* ScGaS3 (Pnma, #62), n-type carriers: r2SCAN + spin-orbit coupling max. power factor/τ (T = 300 K) 11 ×10¹⁰ W/(m K² s), max. power factor/τ (T = 600 K) 28 ×10¹⁰ W/(m K² s), max. power factor/τ (T = 900 K) 39 ×10¹⁰ W/(m K² s)